DFT results

| crystal | symmetry | theory | remark | κL along a at room temperature (BTE, r2SCAN+U) [W/(m K)] | κ_lat,b (300 K, BTE, r²SCAN+U) [W/(m K)] | κL along c at room temperature (r2SCAN+U, phonon BTE) [W/(m K)] | phonon thermal conductivity κph in the direction where it is highest, from the Boltzmann equation with r2SCAN+U at room temperature [W/(m K)] | r2SCAN+U BTE mean phonon thermal conductivity at room temperature neglecting phonon-isotope scattering [W/(m K)] |
|---|---|---|---|---|---|---|---|---|
| BaSr2Y2Cu2PtO10 | Cm | r²SCAN+U | without scattering by spins | 1.96 | 2.58 | 2.39 | 2.58 | 2.26 |